According to DFT (PBE), W₄Sn₃MoS₁₆ (space group P6̄m2) (remark: doubtful: it includes the strain energy of another functional's geometry) has an energy of mixing from WMoS4 and WSnS4 in the P-6m2 structure of 61.56 meV/atom.